Crystal; Space group; Theory; Mean ε2 over 800–2500 nm (interband only, no Drude term)
orthorhombic SnAu2Pd2; #74; r²SCAN; 29
rhombohedral AuSc2Se; #166; r²SCAN; 22
hexagonal Ga3Ba2Si; #187; r²SCAN; 15
orthorhombic NiSbAs; #31; r²SCAN; 25
orthorhombic LaSiBi; #63; r²SCAN+rVV10; 28
orthorhombic SnAu3Ag4; #71; r²SCAN; 37
hexagonal GaZnHf; #194; r²SCAN; 20
tetragonal Co4YLaB4; #123; r²SCAN; 28